crystal & space group & method & volume of the conventional unit cell (30 atoms) [Å³] & volume per atom [Å³] \\
\hline
Ti2Sn3O10 & P-421m & HSE06 & 339.9 & 11.33 \\